MgCd3Sb4 [Pc], temperature: 600, bands: hse06, carriers: holes, doping: 19
functional: AMSET without the carriers' screening of phonons (r2SCAN's bands fitted to HSE06's, with spin-orbit coupling)
Seebeck coefficient calculated with AMSET at 600 K and a hole concentration of 10¹⁹ cm⁻³: 253 μV/K
AMSET power factor S²σ at optimal hole doping at 600 K: 15.6 μW/(cm K²)
AMSET best-axis power factor S²σ at optimal hole doping at 600 K: 18.6 μW/(cm K²)
ratio of the maximum p-type power factor along the best axis to the worst-axis power factor at the same carrier concentration (AMSET, 600 K): 1.3
dimensionless figure of merit at 600 K, optimized over hole concentration, for an assumed phonon thermal conductivity: 0.49